Computed values

Q: What does r²SCAN+U give for Cl₈Li₆V [Fm3̄m, no. 225]?
A: The mean-field critical temperature is 1.3 K, the Curie-Weiss temperature θ_CW is -3.9 K, the magnon bandwidth is 0.45 meV and the speed of the fastest magnons is 0.35 km s⁻¹.

Q: What does HSE give for CdOPPr [R3̄m, no. 166] (remark: 4f levels left out)?
A: The calculated lowest direct bandgap is 2.11 eV.

Q: What does r²SCAN give for Al₂CrV₈ [C2/m, no. 12]?
A: The volume is 14 Å³/atom.

Q: What does r²SCAN with HSE06 band edges give for the point defect Al_Zr in ordered PbZr₀.₇₅Ti₀.₂₅O₃ [P1, no. 1] (Wyckoff position 1a at (0.14, 0.69, 0.37), chemical potentials most favourable to the defect) (remark: further charges may be stable)?
A: The formation energy (E_F = E_g/2) is -0.03 eV.

Task: estimate the r²SCAN result for β-CeS₂.
Answer: Drude plasma frequency 0.26 eV, root-mean-square Fermi velocity 1.52 ×10⁵ m/s, lowest plasma frequency ω_p 0.18 eV, plasma frequency along the direction where it is highest 0.33 eV, figure of merit ρλ along the optimal transport axis 956 ×10⁻¹⁶ Ω m² and spin polarization of the current 100 %

Task: estimate the r²SCAN result for the neutral point defect Ge_Nb in half-Heusler GeIrNb (24-atom supercell, referenced to the pure elements).
Answer: defect formation enthalpy ΔH_f 2.4 eV

Task: estimate the r²SCAN result for CuIn₄Ir [P4/mmm, no. 123].
Answer: ratio of absorption cross-section to particle volume for a small sphere suspended in water at wavelengths of 400 to 700 nm 19 μm²/μm³ and ratio of absorption cross-section to particle volume for a small sphere suspended in water at wavelengths of 700 to 1350 nm 3.7 μm²/μm³

Q: What does HSE give for As₂Cl₁₂Cs₄Mn [R3̄m, no. 166]?
A: The calculated electronic band gap is 3.3 eV.

Task: estimate the r²SCAN result for CuPdY₂ [P4/mmm, no. 123].
Answer: electric field gradient (EFG) V_zz at copper nuclei 0.94 ×10²¹ V/m², quadrupole asymmetry parameter for copper 0.00, abs(C_Q) for Cu 5.00 MHz and highest ν_NQR(Cu) 2.50 MHz

Task: estimate the revTPSS result for kieserite-type FeSO₄·H₂O.
Answer: Fe spin magnetic moment m_s 3.37 Bohr magnetons

Task: estimate the r²SCAN result for Cu3GaAl2Se6 [C2].
Answer: Raman shift Δν̃ of the most intense peak 185 cm^-1, strongest Raman peak area as % of total spectral area 46, scattering efficiency of the strongest Raman line 4300 ×10⁻⁹ per cm per sr, total Raman scattering efficiency 9300 ×10⁻⁹ per cm per sr and average ion-clamped dielectric constant 7.70

Task: estimate the GGA-PBEsol result for MgO₈Sb₄ [P1̄, no. 2].
Answer: electron band mass 0.73 mₑ

Q: What does r²SCAN+D3(BJ)-ATM give for BiO₆ScZn₂ [R3, no. 146]?
A: The volume is 12 Å³/atom.

Task: estimate the r²SCAN result for Am₂ClO₂ [P3̄m1, no. 164].
Answer: N(E_F) with SOC 1.23 per eV per atom

Task: estimate the r²SCAN result for B₃Lu [Cmmm, no. 65].
Answer: magnetization M 0.0 μ_B/atom

Q: What does r²SCAN+U+rVV10 give for MnInBr3 [Pnma]?
A: The modulus of rigidity is 11.6 GPa, the Young's modulus is 29.7 GPa, the Poisson ratio is 0.28, the mass per unit volume is 4.81 g/cm³, the bulk modulus under hydrostatic loading is 22.0 GPa and the universal anisotropy factor A_U is 0.62.